First-principles data

rubidium lithium oxide RbLiO in P4/nmm by LDA => theoretical E_g (direct) 0.670 eV
Sr2SeTe in R-3m by TASK => theoretical E_g (direct) 3.857 eV
BInN2 in P-4m2 by MS-B86bl => theoretical E_g (direct) 0.831 eV
A-type yttrium sesquioxide in P-3m1, +2.25% strain along [1-100], no Poisson relaxation by HSE06 => theoretical E_g (direct) 5.786 eV [lab value: unstrained Y2O3 (Ia-3): band gap 5.6 eV (approximate value)]